DFT results

HfO2 (Pca21), F on O's site next to Y on Hf's site
functional: HSE06
pair binding energy (> 0 is attractive) for Fermi energy at mid-gap: 0.43 eV
pair binding energy (> 0 is attractive) for neutral pair from neutral constituents: 5.49 eV

β-gallium sesquioxide (#12), Si-Cl pair (Si_Ga–Cl_O)
functional: PBE0
pair binding energy (> 0 is attractive) for Cl_O[+1] + Si_Ga[+1] → (Cl_O-Si_Ga)[+2]: -1.16 eV